According to DFT-r2SCAN, the (02-21) surface of Fe3MnZr2 in R-3m, #166 has a work function of 3.79 eV.

At the DFT-r2SCAN level, the (100) surface of PdTi6Sb in Pm-3, #200 (terminated by Ti over Ti2Pd) shows a work function of 3.56 eV.

According to r2SCAN+rVV10, the (10-11) surface of Sn4As3 in R-3m, #166 (terminated by Sn over As and Sn) has a work function of 4.31 eV.

At the DFT-r2SCAN level, the (10-11) surface of AlPd3Ca2 in R-3m, #166 (terminated by Pd over Ca) shows a work function of 3.19 eV.

At the r2SCAN+rVV10 level, the (11-20) surface of InAgTeSe in R3m, #160 (terminated by InAgTeSe over InAgTeSe) shows a work function of 4.86 eV.

At the DFT-r2SCAN level, the (110) surface of cubic Laves phase LaAl2 in Fd-3m (ending in LaAl over Al) shows a work function of 2.99 eV.

At the DFT-r2SCAN level, the (111) surface of Ba4Cu3Ge20 in Pm-3n (ending in Ge over Ba and 3 Ge) shows a work function of 3.80 eV.

According to DFT-PBEsol, a thin (10-10)-oriented layer of Bi2La3Se (about 12 Å thick (on the ordered crystal's own axes), with As for the outermost Bi) has a work function of 2.99 eV.

At the DFT-r2SCAN level, the (1114) surface of Ni4La3P4O2 in I4/mmm, #139 (terminated by P over LaNi2P) shows a work function of 3.40 eV.

At the DFT-r2SCAN level, the (101) surface of Ni2NdAs2 in I4/mmm, #139 (terminated by As over Ni) shows a work function of 4.73 eV.

At the DFT-r2SCAN level, the (101) surface of Ga2Ti in I4_1/amd, #141 (terminated by Ga over Ga, Ga and Ti) shows a work function of 4.37 eV.

According to DFT-r2SCAN, the (103) surface of TbReCo in Imma has a work function of 3.72 eV.

According to DFT-r2SCAN, the (103) surface of Rh5LaSi2 in Immm, #71 (terminated by Si over 2 Rh) has a work function of 4.27 eV.

At the GAM level, the (11-20) surface of AlTi4C2S in P-6m2, #187 (6.2 Å film) shows a work function of 3.54 eV.

At the DFT-r2SCAN level, the (21-30) surface of PdLi2 in P6/mmm, #191 shows a work function of 3.16 eV.

At the DFT-r2SCAN level, the (001) surface of IrFe3 in P4/mmm, #123 (terminated by 2 Fe over FeIr) shows a work function of 3.54 eV.